## Ba2Zn3In2 in C2/m
r2SCAN results
interband ε2 (0.5 eV): 61
interband ε2 (0.75 eV): 31
interband ε2 (1 eV): 28
interband ε2 (1.25 eV): 22
interband ε2 (1.5 eV): 19
interband ε2 (2 eV): 11

## Ta$_6$Mo in I4/mmm, tetragonal
r2SCAN results
interband ε2 (3 eV): 17
interband ε2 (5 eV): 16

## YCu$_2$Ga in P6$_3$/mmc, hexagonal
r2SCAN results
interband ε2 (3 eV): 9.8
interband ε2 (5 eV): 7.9

## AgSn in Cmcm, orthorhombic
r2SCAN results
interband ε2 (3 eV): 9.8
interband ε2 (5 eV): 3.3

## BaRhZn3 in C2/m
r2SCAN results
interband ε2 (0.5 eV): 82
interband ε2 (0.75 eV): 46
interband ε2 (1 eV): 28
interband ε2 (1.25 eV): 22
interband ε2 (1.5 eV): 17
interband ε2 (2 eV): 14

## W$_5$Mo$_7$ in C2/m, monoclinic
r2SCAN results
interband ε2 (0.5 eV): 24
interband ε2 (0.75 eV): 24
interband ε2 (1 eV): 21
interband ε2 (1.25 eV): 18
interband ε2 (1.5 eV): 20
interband ε2 (2 eV): 29

## ZrMnC in P$\bar{6}$2m, hexagonal
r2SCAN results
interband ε2 (3 eV): 11
interband ε2 (5 eV): 10

## LaAgAu in P-6m2
r2SCAN results
interband ε2 (3 eV): 4.1
interband ε2 (5 eV): 6.0

## MgTlP in R$\bar{3}$m, rhombohedral
r2SCAN+rVV10 results
interband ε2 (3 eV): 33
interband ε2 (5 eV): 8.7

## VCo$_2$Al$_3$ in P4/mmm, tetragonal
r2SCAN results
interband ε2 (3 eV): 13
interband ε2 (5 eV): 8.7

## Pt$_4$Ge$_2$Bi$_3$ in C2/m, monoclinic
r2SCAN results
interband ε2 (3 eV): 18
interband ε2 (5 eV): 8.0

## MgAgBi in R3m, rhombohedral
r2SCAN+rVV10 results
interband ε2 (3 eV): 18
interband ε2 (5 eV): 5.1

## TiTaZn$_2$ in P4/mmm, tetragonal
r2SCAN results
interband ε2 (3 eV): 16
interband ε2 (5 eV): 6.0

## FeCo$_2$Al$_3$ in P4/mmm, tetragonal
r2SCAN results
interband ε2 (3 eV): 10
interband ε2 (5 eV): 10

## Ca$_6$Ir$_5$Al$_7$ in P6$_3$/mcm, hexagonal
r2SCAN results
interband ε2 (3 eV): 13
interband ε2 (5 eV): 6.3

## CeEuN$_2$ in R$\bar{3}$m, rhombohedral
r2SCAN results
interband ε2 (3 eV): 6.4
interband ε2 (5 eV): 3.0